crystal  symmetry  functional  volume of the unit cell [Å³]  number of atoms in the cell
HfTi3S8  P-4m2  GFN1-xTB (tight binding)  214.0  12